## Hf₄GeSb₇ (Pm)
r²SCAN results
r²SCAN adsorption energy of F: -2.283 eV

## half-Heusler TiFeSb, (111) face
r²SCAN results
r²SCAN adsorption energy of F: -2.372 eV